DFT results

[an optimally tuned hybrid (PBE-based, with a spin-orbit correction)] Cd4TeS3 in No. 215: computed optimally tuned hybrid-functional separation between the lowest direct gap and the fundamental gap = 0.00 eV